{"compound": "monoclinic magnesium metaborate", "space_group": "Pc, #7", "method": "r2SCAN+U", "cell volume per atom [A^3/atom]": 8.3}
{"compound": "orthorhombic In3AlSb3As", "space_group": "Pmmm, #47", "method": "PBE", "cell volume per atom [A^3/atom]": 26.5}